{"formula": "Ga5AlP6", "sg": "P31m", "xc": "GFN1-xTB (tight binding)", "conventional cell volume (Z = 1) [Å³]": 267.8, "volume per atom [Å³]": 22.32}
{"formula": "Nb2CN", "sg": "Imma, #74", "xc": "PET-OMat-S (machine-learned potential)", "volume of the conventional unit cell (32 atoms) [Å³]": 361.2}
{"formula": "MgZn2Be3As3H3", "sg": "R3, #146", "xc": "SOGGA", "unit cell volume (hexagonal axes, Z = 3) [Å³]": 441.3, "volume per atom [Å³]": 12.26}
{"formula": "InGaBi2", "sg": "P3m1, #156", "xc": "PBE+D3(BJ)", "unit-cell volume [Å³]": 140.0, "number of formula units Z": 1}
{"formula": "Ir2Si", "sg": "Fm-3m", "xc": "GGA-PBEsol", "unit cell volume [Å³]": 175.2, "number of formula units Z": 4}
{"formula": "SrIn2O4", "sg": "P63", "xc": "r2SCANh", "volume of the unit cell (56 atoms) [Å³]": 942.5}
{"formula": "ThGeO4", "sg": "I41/amd", "xc": "GGA-PBEsol", "unit cell volume [Å³]": 342.1, "number of formula units Z": 4, "volume per atom [Å³]": 14.25}
{"formula": "GeSe", "sg": "Pmn2_1, #31", "xc": "rVV10", "unit cell volume [Å³]": 98.26, "number of formula units Z": 2}
{"formula": "Zr3SiO8", "sg": "R-3m", "xc": "SevenNet-0 (machine-learned potential)", "volume of the conventional unit cell (hexagonal axes, Z = 3) [Å³]": 387.7}
{"formula": "NbRuPd", "sg": "P63/mmc", "xc": "r2SCAN meta-GGA", "volume of the conventional unit cell [Å³]": 92.32, "number of formula units Z": 2}
{"formula": "ZrTaN2", "sg": "P6_3/mmc, #194", "xc": "r2SCAN meta-GGA", "unit cell volume (Z = 2) [Å³]": 89.92, "volume per atom [Å³]": 11.24}
{"formula": "KYS2", "sg": "R-3m, #166", "xc": "vdW-DF-C09", "volume of the conventional unit cell (hexagonal axes, 12 atoms) [Å³]": 300.4, "volume per atom [Å³]": 25.04}
{"formula": "C10H6Br4Cl2CoN2", "sg": "P-4b2, #117", "xc": "r2SCAN+rVV10", "cell volume (50 atoms) [Å³]": 693.0}
{"formula": "TlSr2PuBr8", "sg": "P2/m, #10", "xc": "r2SCAN+U", "volume of the unit cell [Å³]": 464.0, "number of atoms in the cell": 12}
{"formula": "Rb3NiF6", "sg": "C2/m", "xc": "r2SCAN+U", "volume of the unit cell (Z = 4) [Å³]": 683.6}
{"formula": "ScAgSe2", "sg": "P-3m1", "xc": "HSE06 hybrid DFT", "unit cell volume [Å³]": 87.70, "number of atoms in the cell": 4}